Computed values

compound; symmetry; functional; result
trigonal Zn2PdPt3Y2; P3m1, no. 156; PET-OMAD-S (machine-learned potential); "Voigt–Reuss–Hill shear modulus 42.78 GPa; E_Hill 115.1 GPa; C11 189.5 GPa; C12 108.2 GPa; C13 85.28 GPa; C33 184.8 GPa"
orthorhombic Ga3CuMg2; Pmm2, no. 25; PET-OMat-S (machine-learned potential); "Voigt–Reuss–Hill shear modulus 10.00 GPa; E_Hill 28.38 GPa; Poisson's ratio from the Hill-averaged bulk and shear moduli 0.419; longitudinal wave speed cL in a polycrystal 3.777 km s⁻¹; vt (polycrystal) 1.409 km s⁻¹; θD from the mean sound velocity 182.8 K"
monoclinic YLuO3; P21/m, no. 11; MACE-MPA-0 (machine-learned potential); "Voigt–Reuss–Hill shear modulus 35.50 GPa; E_Hill 92.64 GPa; Poisson's ratio from the Hill-averaged bulk and shear moduli 0.305; longitudinal wave speed cL in a polycrystal 4.506 km s⁻¹; vt (polycrystal) 2.387 km s⁻¹; θD from the mean sound velocity 311.2 K"
tetragonal Co7Mn; P4/mmm, no. 123; MACE-MPA-0 (machine-learned potential); "Voigt–Reuss–Hill shear modulus 90.18 GPa; E_Hill 229.4 GPa; maximum zone-centre phonon frequency ω_max of the modelled cell 226.6 1/cm; Poisson's ratio from the Hill-averaged bulk and shear moduli 0.272; longitudinal wave speed cL in a polycrystal 5.729 km s⁻¹; vt (polycrystal) 3.206 km s⁻¹"
orthorhombic GaCo6Fe5; Immm, no. 71; MACE-MPA-0 (machine-learned potential); "Voigt–Reuss–Hill shear modulus 106.0 GPa; E_Hill 271.2 GPa; Poisson's ratio from the Hill-averaged bulk and shear moduli 0.279; longitudinal wave speed cL in a polycrystal 6.463 km s⁻¹; vt (polycrystal) 3.576 km s⁻¹; θD from the mean sound velocity 522.0 K"
trigonal Au2Pt3; P-3m1, no. 164; EAM (force field); "Voigt–Reuss–Hill shear modulus 43.62 GPa; E_Hill 121.4 GPa; C11 231.9 GPa; C12 157.3 GPa; C13 150.4 GPa; C33 321.3 GPa"
rhombohedral AlMo3Zr3Ta; R3, no. 146; PET-OMAD-S (machine-learned potential); "Voigt–Reuss–Hill shear modulus 61.10 GPa; E_Hill 161.2 GPa; C11 226.5 GPa; C12 108.2 GPa; C13 111.5 GPa; C33 221.4 GPa"
monoclinic Mg2Ba3As4; C2/m, no. 12; GGA-PBEsol; "Voigt–Reuss–Hill shear modulus 27.25 GPa; E_Hill 67.54 GPa; Poisson's ratio from the Hill-averaged bulk and shear moduli 0.239; longitudinal wave speed cL in a polycrystal 4.031 km s⁻¹; vt (polycrystal) 2.361 km s⁻¹; θD from the mean sound velocity 254.6 K"